Crystal	Space group	Method	Result
V₅Ge (vanadium germanide)	Cmmm	r²SCAN	volume of the unit cell 160.3 Å³; number of formula units Z 2
Y3GaO6	Cmc21	r²SCAN	volume of the unit cell 530.4 Å³; number of formula units Z 4
TiGeAs2O	P21	GGA-PBE	volume of the unit cell 220.7 Å³; number of formula units Z 2
BiCsGeI₆	P3̄1m	r²SCAN	volume of the unit cell (Z = 2) 866.8 Å³